Calculated properties

According to r²SCAN, the CuAl2-type Zr₂Ni (112) surface (spin polarisation off) has a work function of 3.60 eV. At the r²SCAN level, the A15 triniobium germanide (100) surface (Nb-terminated, with Nb₂Ge beneath) shows a work function of 3.57 eV. At the r²SCAN+rVV10 level, the Y₅HgTe₄ (001) surface in I4/m, No. 87 shows a work function of 3.23 eV. According to r²SCAN, the Y₁₁Ni₄In₉ (110) surface in Cmmm, No. 65 (terminated by a half-occupied layer of Y, with YIn beneath) has a work function of 3.35 eV. At the r²SCAN level, the HfMo₂ (100) surface in Fd-3m, No. 227 (terminated by 2 Mo, with Hf beneath) shows a work function of 3.66 eV. At the HSE06 level, the Ag₂GaAl₄ (11-20) surface in R-3m, No. 166 (6.0 Å thick film) shows a work function of 4.30 eV. According to r²SCAN, the W₃Mo (001) surface in P4/mmm, No. 123 (terminated by 2 W, with WMo beneath) has a work function of 4.07 eV. At the r²SCAN level, the Rh₅Zn₄Si (101) surface in P4/mmm, No. 123 (8.7 Å thick film) shows a work function of 4.15 eV. According to optB88-vdW, the Ba₂Mg₆In (100) surface in C2/m, No. 12 (10.6 Å thick film) has a work function of 2.78 eV. According to PBEsol, the Mg₅Y (10-10) surface in R32, No. 155 (4.8 Å thick film) has a work function of 3.60 eV. According to r²SCAN, the Heusler Co₂TiAl (100) surface (terminated by a half-occupied layer of Co, with TiAl beneath) has a work function of 4.29 eV. At the r²SCAN level, the (110) surface of BiCu3Se4 in I-42m (ending in BiCuSe2 over Se) shows a work function of 4.93 eV. According to HSE06, the Ta₅WMo₆ (001) surface in Immm, No. 71 (20.3 Å thick film) has a work function of 4.66 eV. At the HSE06 level, a (110)-oriented slab of Ru₃Ir₂NiAl₂ (thickness: approx. 8 Å, indexing: ordered cell, substitution: Ti for outermost Al) shows a work function of 4.91 eV. At the r²SCAN+rVV10 level, the (130) surface of Ca5P3 in Cmcm shows a work function of 2.52 eV. According to r²SCAN, the Mg₄La₂AuAg (110) surface in Amm2, No. 38 (9.9 Å thick film) has a work function of 3.44 eV. At the r²SCAN level, the Sr₂Rh (111) surface in Fm-3m, No. 225 shows a work function of 2.39 eV. According to PBEsol, the (001) surface of B20 MnSi in P213 (6.7 Å film) has a work function of 4.37 eV. At the r²SCAN level, the CoNi (210) surface in Pbcm, No. 57 shows a work function of 4.79 eV. At the r²SCAN level, the Ho₂RuIr₃ (10-11) surface in P6₃/mmc, No. 194 shows a work function of 3.45 eV. At the r²SCAN level, the Rb₃Au₇ (110) surface in Cmmm, No. 65 (Rb-terminated, with 2 Au beneath) shows a work function of 2.51 eV. According to r²SCAN, the NiIrO₄ (110) surface in I4₁md, No. 109 (terminated by 2 O, with NiIr beneath) has a work function of 6.54 eV. At the r²SCAN level, the (110) surface of Fe8Pt in I4/mmm (ending in Fe2Pt over 3 Fe) shows a work function of 4.95 eV. According to r²SCAN, the hcp gold (10-11) surface (Au-terminated, with Au beneath) has a work function of 5.09 eV. When Au (Fm-3m) is measured, the work function is 4.9 eV (293 K, typical value). At the r²SCAN level, the CaNiPt (101) surface in Imma, No. 74 (Ca-terminated, with NiPt₂ beneath) shows a work function of 2.09 eV. At the r²SCAN level, the (100) surface of FeCr2Se4 in C2/m (ending in Cr over Se) shows a work function of 5.67 eV. At the r²SCAN level, the Sc₉Mg₃O₂ (10-10) surface in P-3m1, No. 164 (terminated by a half-occupied layer of Sc, with ScMgO, 2 Sc and ScMg beneath) shows a work function of 3.38 eV. According to PBEsol, the Zr₄SnC₂Sb (11-20) surface in P-6m2, No. 187 (5.1 Å thick film) has a work function of 3.60 eV. At the r²SCAN level, the Sc₂Ru₃Ga (021) surface in Cmmm, No. 65 shows a work function of 3.83 eV. According to r²SCAN, the ScCo₂Si₂ (101) surface in I4/mmm, No. 139 (terminated by a half-occupied layer of Sc, with Co beneath) has a work function of 3.81 eV. According to r²SCAN, the ZrTa₂N (100) surface in P4/nmm, No. 129 (4.9 Å thick film) has a work function of 3.38 eV. At the r²SCAN level, the Y₂Co₁₇ (01-12) surface in R-3m, No. 166 (YCo-terminated, with 2 Co beneath) shows a work function of 3.92 eV.